When bulk Na (bcc, Im-3m) is measured, the band gap is 0 eV (a metal, no gap). With DFT-PBEsol, we obtain for the (111) surface of Na [Im-3m] (19.3 Å film) a theoretical band gap of 0.00 eV.